Computed values

Within DFT (r2SCAN), TaON (tantalum oxide nitride) (space group I4_1md) is found to have a C11 of 479 GPa, a C12 of 130 GPa, a C13 of 164 GPa, a C33 of 231 GPa, a C44 of 49.1 GPa and a C66 of 67.8 GPa. Within DFT (r2SCAN), C2GaInTa4 (space group P-6m2) is found to have a C11 of 338 GPa, a C12 of 104 GPa, a C13 of 148 GPa, a C33 of 319 GPa and a C44 of 136 GPa. CaRhIr2Al4 (space group R-3m) was studied in DFT (r2SCAN), where its C11 equals 285 GPa, its C12 equals 101 GPa, its C13 equals 46.0 GPa, its C33 equals 111 GPa, its C44 equals 63.7 GPa and its C14 equals -28.8 GPa. Al2Ir2MgNiZr3 (space group Amm2) was studied in DFT (r2SCAN), where its C11 equals 179 GPa, its C12 equals 138 GPa, its C13 equals 128 GPa, its C22 equals 212 GPa, its C23 equals 90.9 GPa and its C33 equals 230 GPa. Within DFT (r2SCAN), In8Ni4Y (space group I4/mmm) is found to have a C11 of 170 GPa, a C12 of 78.4 GPa, a C13 of 58.0 GPa, a C33 of 160 GPa, a C44 of 37.4 GPa and a C66 of 44.2 GPa. Within DFT (r2SCAN), Al9LaNi (space group P6_3/mmc) is found to have a C11 of 110 GPa, a C12 of 72.6 GPa, a C13 of 63.0 GPa, a C33 of 180 GPa and a C44 of 50.7 GPa. H3La3O8V (space group P2_1/m) was studied in r2SCAN+U, where its C11 equals 169 GPa, its C12 equals 34.4 GPa, its C13 equals 79.6 GPa, its C22 equals 164 GPa, its C23 equals 70.9 GPa and its C33 equals 157 GPa. AlF6NiPd (space group C2/c) was studied in r2SCAN+U, where its C46 equals -2.9 GPa. Au3Cd (space group I4/mmm) was studied in DFT (r2SCAN), where its C11 equals 151 GPa, its C12 equals 119 GPa, its C13 equals 122 GPa, its C33 equals 155 GPa, its C44 equals 37.9 GPa and its C66 equals 26.8 GPa. C3H5N4NaO6 (space group P2_1/c) was studied in r2SCAN+rVV10, where its C11 equals 25.2 GPa, its C12 equals 12.5 GPa, its C13 equals 15.8 GPa, its C22 equals 41.3 GPa, its C23 equals 18.4 GPa and its C33 equals 35.9 GPa. Ge2Ni6Si (space group P-62m) was studied in DFT (r2SCAN), where its C11 equals 295 GPa, its C12 equals 143 GPa, its C13 equals 178 GPa, its C33 equals 177 GPa and its C44 equals 96.2 GPa. Within r2SCAN+rVV10, C6H6N4 (space group P2_1/c) is found to have a C44 of 14.1 GPa, a C55 of 19.4 GPa, a C66 of 14.7 GPa, a C15 of 18.8 GPa, a C25 of 10.1 GPa and a C35 of 15.0 GPa. NbV2Sb (space group Ama2) was studied in DFT (r2SCAN), where its C11 equals 353 GPa, its C12 equals 89.5 GPa, its C13 equals 89.6 GPa, its C22 equals 257 GPa, its C23 equals 137 GPa and its C33 equals 258 GPa. Nb3Pt2Ta3 (space group R32) was studied in DFT (r2SCAN), where its C11 equals 356 GPa, its C12 equals 149 GPa, its C13 equals 178 GPa, its C33 equals 323 GPa, its C44 equals 126 GPa and its C14 equals 37.6 GPa. Within r2SCAN+rVV10, Au2Bi3Sr2 (space group C2/m) is found to have a C44 of 24.0 GPa, a C55 of 18.0 GPa, a C66 of 31.1 GPa, a C15 of 1.1 GPa, a C25 of 0.0 GPa and a C35 of 6.9 GPa. InGa5 (space group Cmmm) was studied in DFT (r2SCAN), where its C11 equals 61.3 GPa, its C12 equals 46.8 GPa, its C13 equals 49.8 GPa, its C22 equals 74.7 GPa, its C23 equals 42.9 GPa and its C33 equals 73.1 GPa.